First-principles data

In3Ga2NiLu3 [P-62m]
functional: DFT (PBEsol)
unit cell volume: 179.2 Å³
number of atoms in the cell: 9
volume per atom: 19.91 Å³

Ba2MgIrO6 [P-3m1]
functional: r2SCAN meta-GGA
cell volume V (Z = 3): 405.9 Å³

VZrCo6Ge5 [P-6m2]
functional: DFT (PBEsol)
unit cell volume (Z = 1): 165.0 Å³

AlNdH6 [R-3m]
functional: DFT (PBEsol)
conventional cell volume (hexagonal axes, Z = 3): 205.8 Å³

Zn2HgMg2Se5 [R3m]
functional: PET-OMat-S (machine-learned potential)
cell volume V (hexagonal axes): 790.3 Å³
number of formula units Z: 3

Nb4Cu3Rh [Pmmm]
functional: HSE06 hybrid DFT
cell volume V: 119.7 Å³
number of formula units Z: 1

IrOs [P-3m1]
functional: r2SCAN meta-GGA
cell volume V (Z = 2): 56.56 Å³

Ta11W [Cmmm]
functional: DFT (PBEsol)
unit cell volume: 418.6 Å³
number of atoms in the cell: 24

CsRbAgInCl6 [F-43m]
functional: DFT-LDA
unit cell volume: 1046 Å³
number of formula units Z: 4

Ag2SiSeTe2 [Cmc21]
functional: DFT (PBEsol)
unit cell volume (24 atoms): 658.2 Å³

NbSe2 [P63/mmc]
functional: rVV10
conventional cell volume: 270.6 Å³
number of formula units Z: 4

Fe3Co6Ge3O16 [R3m]
functional: r2SCAN+U
volume of the unit cell (hexagonal axes, Z = 3): 878.6 Å³

ordered Ge0.5Si0.5O2 [P21/c]
functional: DFT (PBEsol)
conventional cell volume (12 atoms): 103.5 Å³

InGa3P3Sb [Pm]
functional: GAM
cell volume V: 198.0 Å³
number of formula units Z: 1
volume per atom: 24.75 Å³

Zr3GeO8 [I-42m]
functional: r2SCAN meta-GGA
unit-cell volume: 263.9 Å³
number of atoms in the cell: 24

NiPt6Co2 [Fmmm]
functional: EAM (force field)
volume of the conventional unit cell: 487.9 Å³
number of formula units Z: 4

chalcopyrite InCuTe2
functional: r2SCAN+rVV10
volume of the conventional unit cell (Z = 4): 477.8 Å³

ordered Ga0.5In0.5P [P3m1]
functional: r2SCAN meta-GGA
volume of the conventional unit cell: 183.8 Å³
number of atoms in the cell: 8
volume per atom: 22.97 Å³

CaH2F4 [Fddd]
functional: r2SCAN meta-GGA
volume of the unit cell: 589.4 Å³
number of atoms in the cell: 56

rock-salt LaSb [Fm-3m]
functional: DFT (PBEsol)
conventional cell volume (8 atoms): 268.8 Å³

SnFe4Se3S2 [I4/mmm]
functional: r2SCAN+rVV10
volume of the unit cell (Z = 2): 424.0 Å³

PbTi4SiC2 [P-6m2]
functional: MS1
unit cell volume (Z = 1): 113.6 Å³

Fe2Ni [Fd-3m]
functional: DFT (PBEsol)
unit cell volume (24 atoms): 270.5 Å³

Nb2S5 [C2]
functional: PET-OMat-S (machine-learned potential)
conventional cell volume (Z = 2): 374.1 Å³